TiZnLa3S7 (P6_3, hexagonal) by DFT-r2SCAN (remark: the magnetic order is undecided) -> magnetic moment 0.00 μB/formula unit
CdCaBa (I4mm, tetragonal) by DFT-PBEsol -> magnetic moment 0.00 μB/formula unit